## La₂Ir₂Al₃ (C2/m, #12)
DFT-r2SCAN results
energy above hull: 15 meV/atom
cohesive energy: 5.56 eV/atom
states at Fermi level: 0.50 per eV per atom
unenhanced Sommerfeld coefficient: 8.19 mJ/(mol K²)
density: 8.42 g/cm³
formation energy with spin-orbit coupling: -0.858 eV/atom

## Ca₃SSe₂ (Immm, #71)
PET-OMAD-S (machine-learned potential) results
lowest optical phonon at the zone centre (negative if imaginary): 105.1 cm⁻¹
mean linear thermal expansion coefficient at 300 K: 14.88 10⁻⁶/K
mean Grüneisen parameter at 300 K: 1.459
heat capacity at constant pressure at 300 K: 144.30 J/(mol K)
entropy at 298.15 K: 199.38 J/(mol K)

## PbFe₂O₄ (Pnma, #62)
a learned potential, harmonic, on a structure that the potential relaxed and DFT didn't results
ratio of the lowest phonon gap's upper edge to its lower (1 if there is no gap) by a learned potential: 1
zero-point energy by a learned potential: 55.0 meV per atom
vibrational entropy at 298 K by a learned potential: 160.3 J/(mol K)

## Hf₃Ti₄Sn₂ (C2/m, #12)
DFT-r2SCAN results
energy above hull: 66 meV/atom
cohesive energy: 5.16 eV/atom
states at Fermi level: 0.59 per eV per atom
unenhanced Sommerfeld coefficient: 12.60 mJ/(mol K²)
density: 8.99 g/cm³
formation energy with spin-orbit coupling: -0.234 eV/atom

## BaCaMgSb₂ (Cmc2₁, #36)
r2SCAN+rVV10 results
vibrational entropy (50 K): 31.0 J/(mol K)
vibrational entropy (100 K): 82.0 J/(mol K)
vibrational entropy (200 K): 155.0 J/(mol K)
vibrational entropy (298 K): 201.5 J/(mol K)
vibrational entropy (600 K): 287.0 J/(mol K)
vibrational entropy (1000 K): 350.5 J/(mol K)

## FeB₂ (P6/mmm, #191)
PBEsol+DMFT results
electronic heat capacity coefficient γ: 9.198 mJ/(mol K²)

## EuZn₂P₂ (P3̄m1, #164)
DFT-r2SCAN results
energy above hull: 0.0 meV/atom
cohesive energy: 3.24 eV/atom
states at Fermi level: 0.13 per eV per atom
unenhanced Sommerfeld coefficient: 1.60 mJ/(mol K²)
density: 5.82 g/cm³

## Mn₅Fe₅C₄ (P1, #1)
DFT-r2SCAN results
energy above hull: 122 meV/atom
cohesive energy: 4.91 eV/atom
states at Fermi level: 0.43 per eV per atom
unenhanced Sommerfeld coefficient: 14.1 mJ/(mol K²)
density: 7.30 g/cm³

## La₆PdGa₃ (Pnnm, #58)
DFT-r2SCAN results
energy above hull: 91 meV/atom
cohesive energy: 4.14 eV/atom
states at Fermi level: 0.82 per eV per atom
unenhanced Sommerfeld coefficient: 19.3 mJ/(mol K²)
density: 6.55 g/cm³

## Mn₂ZrNbO₈ (Cmmm, #65)
r2SCAN+U results
energy above hull: 86 meV/atom
states at Fermi level: 0.15 per eV per atom
unenhanced Sommerfeld coefficient: 4.3 mJ/(mol K²)
density: 5.26 g/cm³

## La₃(BO₃)S₃ (P1̄, #2)
DFT-r2SCAN results
isochoric heat capacity (50 K): 49 J/(mol K)
isochoric heat capacity (100 K): 117 J/(mol K)
isochoric heat capacity (200 K): 176 J/(mol K)
isochoric heat capacity (298 K): 201 J/(mol K)
isochoric heat capacity (600 K): 230 J/(mol K)
isochoric heat capacity (1000 K): 241 J/(mol K)

## Cu₃Si (Pm3̄m, #221)
DFT-r2SCAN results
energy above hull: 36 meV/atom
cohesive energy: 4.13 eV/atom
states at Fermi level: 0.27 per eV per atom
unenhanced Sommerfeld coefficient: 2.52 mJ/(mol K²)
density: 7.81 g/cm³

## RbTl₂UTe₄ (P2/m, #10)
r2SCAN+rVV10 results
energy above hull: 81 meV/atom
cohesive energy: 3.41 eV/atom
states at Fermi level: 0.49 per eV per atom
unenhanced Sommerfeld coefficient: 9.20 mJ/(mol K²)
density: 6.95 g/cm³
formation energy with spin-orbit coupling: -0.692 eV/atom

## NiAs-type TiAs
PBEsol+DMFT results
electronic heat capacity coefficient γ: 5.070 mJ/(mol K²)

## hexagonal close-packed Sm
DFT-r2SCAN results
states at Fermi level: 1.20 per eV per atom
unenhanced Sommerfeld coefficient: 2.82 mJ/(mol K²)
density: 7.18 g/cm³
net moment without 4f moments: 0.00 μB per formula unit
expt.: density = 7.353 g/cm³ (β, hcp, 723 K, phase stabilised by impurities); Sm (α, R-3m): Sommerfeld coefficient = 8.1 mJ/(mol K²)

## SmNi2P2 (Fmmm), +3% biaxial strain in the (001) plane, other dimensions held
PBEsol+DMFT results
electronic heat capacity coefficient γ: 4.730 mJ/(mol K²)